At the PBEsol+DMFT level, the (110) face of Hf$_4$N$_4$V (I4/m) (t$_{film}$ = 9.8 Å) shows a Sommerfeld parameter γ of 20.664 mJ/(mol K²).

At the PBEsol+DMFT level, the (010) face of CoNiTe$_4$ (C2/m) (t$_{film}$ = 3.8 Å) shows a Sommerfeld parameter γ of 16.242 mJ/(mol K²).